{"compound": "Cs2UTeI5", "space_group": "I4mm, No. 107", "method": "r²SCAN+U", "total spin moment per formula unit [μB]": 0.00}